1. cubic TcMo [Pm-3m]: DFT-r2SCAN magnetic moment per formula unit 0.00 μB
2. orthorhombic B₄O₅F₂ [Pnma]: DFT-r2SCAN total spin moment 0.00 μB/formula unit
3. rhombohedral ZnBiF₆ [R-3]: r2SCAN+rVV10 total magnetic moment 0.00 μB/formula unit
4. orthorhombic Al₃Pd₃ZrY₂ [Amm2]: DFT-r2SCAN net moment 0.00 μB/formula unit
5. cubic PuU₃Rb₄S₁₂ [Im-3m]: r2SCAN+rVV10 total spin moment per formula unit 0.00 μB
6. orthorhombic HIO₃ [P2₁2₁2₁]: HSE06+D3 total magnetic moment 0.00 μB/formula unit
7. trigonal PtK₂F₆ [P-3m1]: DFT-HSE06 net magnetic moment 0.00 μB per formula unit
8. Al₂MnO₄ spinel: revPBE+D3 (remark: D3 may have made this false; in its own antiferromagnetic order) net magnetic moment 0.00 μB per formula unit
9. monoclinic HgMgCa₄P₄ [Cm]: DFT-HSE06 total spin moment per formula unit 0.00 μB
10. rhombohedral Mn₂PCl [R-3m]: DFT-r2SCAN (remark: not the ground state) magnetic moment 6.52 μB per formula unit
11. Cs3Cr2I3Br6 [R3m]: DFT-PBE magnetic moment per formula unit 0.00 μB
12. CeZrV2O6 [R3]: r2SCAN+U total magnetic moment 0.00 μB/formula unit
13. cubic V₃Si: MS2 net moment per formula unit 0.6 μB
14. V2GaSn [P4/nmm]: DFT-r2SCAN magnetic moment per formula unit 0.00 μB
15. SrBeSi [P63/mmc]: DFT-r2SCAN magnetic moment 0.00 μB per formula unit
16. C15 Pt₂La: r2SCAN+rVV10 total spin moment per formula unit 0.00 μB
17. cubic TiYF₆ [Fm-3m]: DFT (LDA) (remark: another spin order may be lower) total magnetic moment per formula unit 1.00 μB
18. trigonal MnAs₂O₆ [P-31m]: DFT-r2SCAN net magnetic moment 0.00 μB per formula unit
19. Ba2CeWO6 [R-3]: r2SCAN+U net magnetic moment 2.0 μB/formula unit
20. orthorhombic Zn₃K₂Se₄ [Ibam]: DFT-r2SCAN net moment per formula unit 0.00 μB
21. orthorhombic Ni₅Co₃ [Pmm2]: DFT-PBEsol total magnetic moment 8.08 μB/formula unit
22. monoclinic BaTiP₂O₈ [C2/m]: r2SCAN+rVV10 magnetic moment 0.00 μB per formula unit
23. tetragonal Fe₅B₂Si [I4/mcm]: LAK total magnetic moment 11.88 μB per formula unit
24. cubic Rh₆Tb₂Si [Fm-3m]: DFT-r2SCAN (remark: 4f moments left out) net moment m per formula unit 0.00 μB
25. GdLu5N6 [C2/m]: DFT-PBEsol (remark: another spin order may be lower) total magnetic moment 6.99 μB/formula unit
26. Ti3B4C [R-3m]: DFT-PBE total spin moment 0.00 μB per formula unit
27. orthorhombic Mn₂TaZr [Cmmm]: optB86b-vdW total magnetic moment 0.36 μB per formula unit
28. cubic Bi₄Pd₃Ce₃ [I-43d]: r2SCAN+rVV10 total magnetic moment 0.81 μB/formula unit
29. cubic PdCsF₃ [Pm-3m]: DFT-r2SCAN magnetic moment 0.00 μB/formula unit
30. tetragonal Zn₃La₄Si [P4/mmm]: DFT-r2SCAN net moment m per formula unit 0.00 μB
31. Ru2Si [Pnma]: DFT (LDA) total magnetic moment 0.00 μB/formula unit
32. rhombohedral ScLaO₃ [R3c]: PBE0 total spin moment 0.00 μB/formula unit